First-principles data

Ti2NbN3 (space group No. 71) by r2SCAN => cell volume (12 atoms) 119.3 Å³
Mg3Cu2Pb (space group P4/mmm) by TM => unit-cell volume 109.3 Å³, number of atoms in the cell 6, volume per atom 18.22 Å³
YGaO3 (space group No. 155) by revPBE => unit-cell volume (hexagonal axes, 30 atoms) 379.9 Å³, volume per atom 12.66 Å³
LiCuIn2Se4 (space group No. 82) by r2SCAN => cell volume (16 atoms) 405.1 Å³, volume per atom 25.32 Å³